Calculated properties

Calculations on InZrS2 [R3m, No. 160] with r2SCAN yield a Zr quadrupolar coupling magnitude of 9.58 MHz and a highest zero-field quadrupole resonance frequency of the Zr nuclei of 2.87 MHz. With r²SCAN+rVV10, we obtain for Y6TiBi2 [P-62m, No. 189] a Bi quadrupolar coupling magnitude of 17.6 MHz and a highest zero-field quadrupole resonance frequency of the Bi nuclei of 2.93 MHz. With r2SCAN, we obtain for CaMgPd2In4 [Amm2, No. 38] a Mg quadrupolar coupling magnitude of 6.89 MHz and a highest zero-field quadrupole resonance frequency of the Mg nuclei of 1.83 MHz. Calculations on InGeTe3 [P21/m] with r²SCAN+rVV10 yield a Ge quadrupolar coupling magnitude of 4.05 MHz and a highest zero-field quadrupole resonance frequency of the Ge nuclei of 0.673 MHz. Calculations on RbNbV2O8 [Pnma, No. 62] with r2SCAN yield a Nb quadrupolar coupling magnitude of 15.5 MHz and a highest zero-field quadrupole resonance frequency of the Nb nuclei of 2.55 MHz. Calculations on BaPdSn [P21/c] with r2SCAN yield a Pd quadrupolar coupling magnitude of 213 MHz, a highest zero-field quadrupole resonance frequency of the Pd nuclei of 62.7 MHz, an electric field gradient Vzz at Sn of 15.0 ×10²¹ V/m² and a Sn-site field-gradient asymmetry parameter of 0.79. Calculations on HfZr2NbO [P4/mmm, No. 123] with r2SCAN yield a Zr quadrupolar coupling magnitude of 12.8 MHz, a highest zero-field quadrupole resonance frequency of the Zr nuclei of 3.83 MHz, an electric field gradient Vzz at Nb of 1.67 ×10²¹ V/m², a Nb-site field-gradient asymmetry parameter of 0.00, a Nb quadrupolar coupling magnitude of 12.9 MHz and a highest zero-field quadrupole resonance frequency of the Nb nuclei of 2.15 MHz. With r2SCAN, we obtain for Pu2Tc2Ge2C [C2/m] a Ge quadrupolar coupling magnitude of 44.9 MHz, a highest zero-field quadrupole resonance frequency of the Ge nuclei of 7.47 MHz, an electric field gradient Vzz at C of -2.93 ×10²¹ V/m² and a C-site field-gradient asymmetry parameter of 0.48. With r2SCAN, we obtain for Rb4RuH6 [R-3c, No. 167] a H quadrupolar coupling magnitude of 0.053 MHz and a highest zero-field quadrupole resonance frequency of the H nuclei of 0.041 MHz. With r2SCAN, we obtain for InGa4Al [C2/m, No. 12] an Al quadrupolar coupling magnitude of 6.13 MHz and a highest zero-field quadrupole resonance frequency of the Al nuclei of 1.73 MHz. Calculations on SrGa2Te4 [I4/m, No. 87] with r²SCAN+rVV10 yield a Ga quadrupolar coupling magnitude of 0.471 MHz, a highest zero-field quadrupole resonance frequency of the Ga nuclei of 0.236 MHz, an electric field gradient Vzz at Te of -34.5 ×10²¹ V/m² and a Te-site field-gradient asymmetry parameter of 0.27. Calculations on TiTa2VC4 [P2/m, No. 10] with r2SCAN yield a V quadrupolar coupling magnitude of 0.856 MHz and a highest zero-field quadrupole resonance frequency of the V nuclei of 0.182 MHz. With r2SCAN, we obtain for Cs3RbCu2F9 [P-3m1, No. 164] a Cu quadrupolar coupling magnitude of 71.1 MHz and a highest zero-field quadrupole resonance frequency of the Cu nuclei of 35.6 MHz. With r2SCAN, we obtain for Sr2CaAu4Sn3 [P-4m2, No. 115] a Ca quadrupolar coupling magnitude of 3.00 MHz and a highest zero-field quadrupole resonance frequency of the Ca nuclei of 0.642 MHz. Calculations on MgZrTeO6 [P-31c, No. 163] with r2SCAN yield an O quadrupolar coupling magnitude of 6.52 MHz and a highest zero-field quadrupole resonance frequency of the O nuclei of 1.91 MHz. With r²SCAN+rVV10, we obtain for C18H13NO [C2/c] a N quadrupolar coupling magnitude of 5.50 MHz and a highest zero-field quadrupole resonance frequency of the N nuclei of 4.14 MHz. Calculations on Sc3Mn2RuGe3 [Amm2, No. 38] with r2SCAN yield a Ru quadrupolar coupling magnitude of 32.2 MHz and a highest zero-field quadrupole resonance frequency of the Ru nuclei of 9.65 MHz. Calculations on Ca2NiCuSn4 [Amm2, No. 38] with r2SCAN yield a Cu quadrupolar coupling magnitude of 6.02 MHz and a highest zero-field quadrupole resonance frequency of the Cu nuclei of 3.01 MHz. With r²SCAN+U, we obtain for Ti(SO3)2 [P21/c] a S quadrupolar coupling magnitude of 36.5 MHz and a highest zero-field quadrupole resonance frequency of the S nuclei of 18.2 MHz. Calculations on manganese aluminum boride [P4/mbm, No. 127] with r2SCAN yield an Al quadrupolar coupling magnitude of 0.245 MHz, a highest zero-field quadrupole resonance frequency of the Al nuclei of 0.074 MHz, an electric field gradient Vzz at B of -0.10 ×10²¹ V/m², a B-site field-gradient asymmetry parameter of 0.99, a B quadrupolar coupling magnitude of 0.095 MHz and a highest zero-field quadrupole resonance frequency of the B nuclei of 0.055 MHz. Calculations on aluminium oxychloride [Pca21, No. 29] with r²SCAN+rVV10 yield an O quadrupolar coupling magnitude of 3.52 MHz, a highest zero-field quadrupole resonance frequency of the O nuclei of 1.05 MHz, an electric field gradient Vzz at Cl of 12.1 ×10²¹ V/m², a Cl-site field-gradient asymmetry parameter of 0.18, a Cl quadrupolar coupling magnitude of 23.9 MHz and a highest zero-field quadrupole resonance frequency of the Cl nuclei of 12.0 MHz. Calculations on BaPdGaGe2 [I-4m2] with r2SCAN yield a Pd quadrupolar coupling magnitude of 44.3 MHz, a highest zero-field quadrupole resonance frequency of the Pd nuclei of 13.3 MHz, an electric field gradient Vzz at Ga of -4.38 ×10²¹ V/m², a Ga-site field-gradient asymmetry parameter of 0.00, a Ga quadrupolar coupling magnitude of 18.1 MHz and a highest zero-field quadrupole resonance frequency of the Ga nuclei of 9.05 MHz. Calculations on Ca2Pt4CuSn3 [P-4m2, No. 115] with r2SCAN yield a Cu quadrupolar coupling magnitude of 3.49 MHz and a highest zero-field quadrupole resonance frequency of the Cu nuclei of 1.75 MHz. Calculations on Rb2TaI8 [C2/m, No. 12] with r²SCAN+rVV10 yield a Ta quadrupolar coupling magnitude of 652 MHz and a highest zero-field quadrupole resonance frequency of the Ta nuclei of 139 MHz.